Compound  Symmetry  Theory  Result
Zr2O  P-3m1  DFT (PBEsol)  cell volume (Z = 1) 47.21 Å³
PdTi<sub>3</sub>O<sub>8</sub>  P2/m  HSE06 hybrid DFT  cell volume 247.2 Å³; number of atoms in the cell 24
Ca<sub>2</sub>Zn<sub>3</sub>O<sub>5</sub>  Immm  rigid-ion Morse (force field)  cell volume 230.3 Å³; number of formula units Z 2; volume per atom 11.51 Å³
Sn3Ge2  R-3m  rVV10  cell volume (hexagonal axes) 388.5 Å³; number of atoms in the cell 15; volume per atom 25.90 Å³
KCuNbN<sub>2</sub>  P-4m2  DFT (PBE)  cell volume 87.79 Å³; number of formula units Z 1
Li2ZnGe  F-43m  SCAN  cell volume 224.3 Å³; number of formula units Z 4
rock-salt SrO  Fm-3m  PET-OMAD-S (machine-learned potential)  cell volume (Z = 4) 134.5 Å³
MgZr3  Pm-3m  PBEsol+SOC  cell volume (4 atoms) 86.24 Å³; volume per atom 21.56 Å³
CaO<sub>2</sub>  I4/mmm  SevenNet-0 (machine-learned potential)  cell volume (Z = 2) 75.06 Å³
CsNpBr4  Cmcm  r2SCAN+rVV10  cell volume 959.5 Å³; number of formula units Z 4; volume per atom 39.98 Å³
ScHf<sub>2</sub>As  Cmcm  r2SCAN+D3(BJ)  cell volume 322.5 Å³; number of atoms in the cell 16
TiFe<sub>4</sub>Al<sub>8</sub>  I4/mmm  r2SCAN meta-GGA  cell volume 360.1 Å³; number of atoms in the cell 26
Sc<sub>5</sub>Al<sub>3</sub>  P6<sub>3</sub>/mcm  r2SCAN meta-GGA  cell volume (16 atoms) 351.5 Å³; volume per atom 21.97 Å³
HfZrSe<sub>4</sub>  P-4m2  DFT (PBEsol)  cell volume 138.5 Å³; number of formula units Z 1
Mg3MoN4  C2/m  HSE06 hybrid DFT  cell volume 388.8 Å³; number of atoms in the cell 32
C20H14Cl2N2  P-1  r2SCAN+rVV10  cell volume 795.7 Å³; number of atoms in the cell 76; volume per atom 10.47 Å³
FeSi  P6/mmm  DFT (PBEsol)  cell volume 75.71 Å³; number of atoms in the cell 6
GaSe  C2/m  vdW-DF-cx  cell volume (8 atoms) 187.8 Å³
ScCdInO<sub>4</sub>  R3m  PET-MAD-S 1.6 (machine-learned potential)  cell volume (hexagonal axes) 287.5 Å³; number of formula units Z 3
NdCrBeB<sub>3</sub>  Cmmm  r2SCAN meta-GGA  cell volume 274.3 Å³; number of atoms in the cell 24
Hf<sub>2</sub>Mn<sub>3</sub>Ru  R-3m  PET-OMat-S (machine-learned potential)  cell volume (hexagonal axes) 267.4 Å³; number of atoms in the cell 18
Ni<sub>6</sub>O<sub>5</sub>F<sub>2</sub>  R-3m  r2SCAN+U+rVV10  cell volume (hexagonal axes, Z = 3) 372.8 Å³; volume per atom 9.560 Å³
YZn2Al2  I4/mmm  DFT (PBEsol)  cell volume (Z = 2) 178.4 Å³
MgZnPo<sub>2</sub>  I-42d  r2SCAN meta-GGA  cell volume 547.7 Å³; number of formula units Z 4
Na2NiOsO6  P21/c  r2SCAN+U  cell volume 216.0 Å³; number of atoms in the cell 20
CsNaCu<sub>6</sub>S<sub>4</sub>  Cm  r2SCAN meta-GGA  cell volume 440.6 Å³; number of formula units Z 2; volume per atom 18.36 Å³
CoGe  Pnma  DFT (PBEsol)  cell volume (8 atoms) 101.4 Å³
La8GeAs5  I-4  r2SCAN+rVV10  cell volume (Z = 2) 779.0 Å³
Ti<sub>2</sub>SnC MAX phase  -  r2SCAN, at 300 K with vibrations  cell volume (Z = 2) 120.3 Å³; volume per atom 15.04 Å³
Sc<sub>3</sub>CoPd<sub>2</sub>  P4/mmm  HSE06 hybrid DFT  cell volume 104.9 Å³; number of formula units Z 1
In2GaAlN4  I-4  r2SCAN meta-GGA  cell volume 208.2 Å³; number of formula units Z 2
RbYSe4  P4/nbm  r2SCAN+rVV10  cell volume 332.5 Å³; number of formula units Z 2